First-principles data

- KCuC2 [P4/mmm]: r2SCAN+D3(BJ) electron band mass 0.52 m_0
- wurtzite gallium nitride, copper diffusing interstitially, +1 charge state: RPA+ on r2SCAN's orbitals (remark: this method missed its lab check) E$_{mig}$ (within the (0 0 1) plane) 0.78 eV